First-principles data

Compound & Symmetry & Functional & Result \\
\hline
In$_2$GaN$_3$ & Pm, No. 6 & HISS & unit cell volume 164.5 Å³; number of atoms in the cell 12 \\
Rb$_2$PdCl$_3$Br & Amm2, No. 38 & HSE06 & unit cell volume (14 atoms) 490.4 Å³ \\